Calculated properties

Calculations on RbK3Na2Bi2 (P3m1) with r2SCAN+rVV10 shifted to the HSE06 gap yield an ordinary refractive index at 589 nm of 3.83 and a refractive index at 589 nm for light polarized along c of 3.37. Calculations on RhLiNa2Cl6 (R3) with DFT-r2SCAN yield a Rh–Cl nearest-neighbor distance of 2.37 Å, a Li–Cl nearest-neighbor distance of 2.52 Å and a Na–Cl nearest-neighbor distance of 2.70 Å. Calculations on Mg(Ac) in WAcTmO6 (P312) with DFT-HSE06 (remark: 4f levels left out) yield an E(0/-) - E_VBM of 0.94 eV and an E_CBM - E(0/-) of 3.74 eV. With r2SCAN+rVV10, we obtain for Eu2SeBr2 (P-3m1) a site-resolved magnetic moment (Eu) of 6.86 μ_B and a site-resolved magnetic moment (Se) of -0.06 μ_B. With DFT-r2SCAN, we obtain for ZnAu2Ag3 (Cmmm) an Ag 4d partial density of states at the Fermi level per eV per Ag atom of 0.045, an Au 5d partial density of states at the Fermi level per eV per Au atom of 0.067 and a Zn 3d partial density of states at the Fermi level per eV per Zn atom of 0.005. Calculations on GeS(100) [Pnma] covered by RuO2(101) [P4_2/mnm] with r2SCAN+rVV10 with HSE06 band edges (remark: this method failed a lab check: a barrier's change between two metals on one substrate) yield an electron Schottky barrier of 0.591 eV and a hole Schottky barrier of 1.10 eV. Calculations on A15 HgTi3 with r2SCAN+DMFT at 600 K with a fixed double counting, paramagnetic yield an Eg (DMFT, paramagnetic) of 0.0 eV, a mass renormalisation factor within DMFT of 1.20, a DMFT-calculated electronic heat capacity coefficient per f.u. of 12.5 mJ/(mol K²), a maximum DMFT instantaneous local moment √⟨m_z²⟩ of 1.66 μ_B and a maximum single-axis long-lived local moment of the paramagnetic phase from DMFT of 0.20 μ_B. With DFT-r2SCAN, we obtain for the (0 0 1) face of Ti2LaRb2O6F (I4/mmm) a surface ionization energy of 3.4 eV. Calculations on BN(0001) [P6_3/mmc] covered by HgI2(001) [P4_2/nmc] with r2SCAN+rVV10 yield a separation work of 0.226 J/m², a shortest interfacial contact distance of 3.53 Å and an interface dipole (ID) of 0.154 eV. Experimentally, CaCO3 (Pnma) has a refractive index of 1.632 (aragonite, at 589 nm, mean refractive index over directions) and a size of the birefringence of 0.155 (aragonite, at 589 nm, biaxial, gamma minus alpha). With HSEsol, we obtain for aragonite CaCO3 (Pnma) (remark: of the electrons alone, at long wavelengths) a n of 1.65 and an optical birefringence of 0.148. In experiments on Ta2CaO6 (phase not stated), the band gap is 4.0 eV. Calculations on cubic Ta2CaO6 with DFT-HSE06 yield a theoretical direct band gap of 3.99 eV, a theoretical energy gap including spin-orbit interaction of 3.87 eV and a theoretical minimum vertical band gap in the presence of SOC of 3.87 eV. With DFT-r2SCAN, we obtain for CuPtF6 (P-1) (at 300 K) an upper cut-off frequency enclosing 50% of the integrated spectral thermal conductivity κ(ω) for 100 nm grains of 58 cm⁻¹ and an upper cut-off frequency enclosing 90% of the integrated spectral thermal conductivity κ(ω) for 100 nm grains of 168 cm⁻¹. Calculations on C16H16Cl2O2Sn (Cc) with r2SCAN+rVV10 yield an elastic constant C11 of 14.7 GPa, an elastic constant C12 of 9.2 GPa, an elastic constant C13 of 7.2 GPa, an elastic constant C22 of 18.0 GPa, an elastic constant C23 of 11.0 GPa and an elastic constant C33 of 24.0 GPa. Calculations on Pd5Mn (Amm2) (+1.5% axial strain along [100] at fixed cross-section) with DFT-PBEsol yield an average nearest-neighbor distance of 2.720 Å, a minimum first-shell coordination distance d_min of Pd of 2.715 Å and a distance from Pd to its farthest first-shell neighbor of 2.768 Å. Calculations on Ti5Sr4Si4O22 (C2/m) with r2SCANh yield a high-frequency relative permittivity of 3.79, a lowest zone-center optical phonon frequency of 78 cm⁻¹ and a top of the phonon spectrum at Γ with the LO–TO correction applied of 1163 cm⁻¹. With r2SCAN+U+rVV10, we obtain for CsTlMoCl6 (P312) a largest on-site spin moment (sphere-integrated) of 1.49 μ_B. With DFT-r2SCAN, we obtain for PtNiLa3 (P2_1/m) a shear modulus of 14.5 GPa, a Young modulus of 38.9 GPa, a negative ratio of transverse to axial strain of 0.35, a D_calc of 8.22 g cm⁻³, a bulk modulus B of 38.1 GPa and a universal elastic anisotropy index of 1.3. With r2SCAN+U, we obtain for SnCrLi4O6 (C2) an enthalpy of formation of -2.2 eV/atom. Calculations on Mg8Sb (I4/mmm) with DFT-r2SCAN yield a Fermi-level density of states of 0.40 per eV per atom. With DFT-r2SCAN, we obtain for Zn7Ag2Y3 (R-3m) an ε″ (interband, 0.5 eV) of 119, an ε″ (interband, 0.75 eV) of 68, an ε″ (interband, 1 eV) of 34, an ε″ (interband, 1.25 eV) of 22, an ε″ (interband, 1.5 eV) of 14 and an ε″ (interband, 2 eV) of 7.3. Calculations on Ta2MnS6 (C2/m) with r2SCAN+rVV10 yield an electron mass parallel to the b-axis of 1.2 m_0, an electron effective mass along a direction 10° from the reciprocal axis c* of 4.2 m_0 and an electron effective mass at 10° from the a axis of 33 m_0. Calculations on VZr3C4 (Cmmm) (in the Zr3TaC4 lattice) with PBEsol+DMFT yield a theoretical band gap Eg of 0.0 eV. With r2SCAN + SOC, we obtain for Ta2Cs4S11 (Pca2_1) a r2SCAN+SOC band gap of 1.98 eV. With r2SCAN+rVV10, we obtain for Rb2TlGaBr4 (P2/m) an average volume per atom of 37 Å3/atom. Measurements on ZnS (F-43m) find a thermal conductivity of 26.4 W/(m K) (zincblende, 273 K, natural mineral) and a thermal conductivity of 26.6 W/(m K) (cubic, single crystal, 298 K). With DFT-r2SCAN, we obtain for zinc-blende ZnS a lattice thermal conductivity along the a axis at 300 K from the Boltzmann transport equation with r2SCAN of 36.10 W m⁻¹ K⁻¹, a phonon thermal conductivity along b at 300 K from r²SCAN Boltzmann transport calculations of 36.10 W m⁻¹ K⁻¹, a lattice thermal conductivity along the c axis at 300 K (BTE, r2SCAN) of 36.10 W m⁻¹ K⁻¹, a Λ50 at 300 K (phonon BTE, r2SCAN) of 290.8 nm, a mean κ_lat at 300 K with no phonon–isotope scattering (r2SCAN phonon BTE) of 40.66 W m⁻¹ K⁻¹ and a four-phonon (4ph) share of scattering among the phonons responsible for heat transport at 300 K from the Peierls–Boltzmann equation in r2SCAN of 18.6 %. With DFT-r2SCAN, we obtain for ZrBiO4 (P-1) an rms displacement u_rms of Bi along [100] at T = 298 K of 0.071 Å, an rms displacement u_rms of Bi along [010] at T = 298 K of 0.074 Å, a 298 K rms displacement ⟨u_c²⟩^(1/2) of bismuth atoms of 0.071 Å, an rms displacement u_rms of Zr along [100] at T = 298 K of 0.067 Å, an rms displacement u_rms of Zr along [010] at T = 298 K of 0.072 Å and a 298 K rms displacement ⟨u_c²⟩^(1/2) of zirconium atoms of 0.068 Å. With r2SCAN with HSE06 band edges, we obtain for VPt3 on AlAs(001) (remark: this method failed its lab check) an electron Schottky barrier of 0.92 eV and a hole Schottky barrier of 1.07 eV. Calculations on F(O) in CaSr2O3 (P-3m1) (2d (1/3, 2/3, z) with z = 0.85) with DFT-HSE06 yield an E(+/0) - E_VBM of 4.84 eV and an E_CBM - E(+/0) of 0.03 eV. Calculations on SnGe2C3Si2 (P1) with DFT-PBEsol yield an average volume per atom of 14 Å3/atom. Calculations on Pt4Pd2Ca2P (I4/mmm) with DFT-r2SCAN yield an ε″ (interband, 0.5 eV) of 67, an ε″ (interband, 0.75 eV) of 66, an ε″ (interband, 1 eV) of 39, an ε″ (interband, 1.25 eV) of 28, an ε″ (interband, 1.5 eV) of 20 and an ε″ (interband, 2 eV) of 17. Calculations on UCuRbSe3 (Cmcm) with r2SCAN+rVV10 yield an average volume per atom of 27 Å3/atom. Calculations on IrTi (Cmmm) (under biaxial strain of +1.5% in the (001) plane) with GAM yield a lowest zone-center optical phonon frequency (negative if imaginary) of 89.07 cm⁻¹.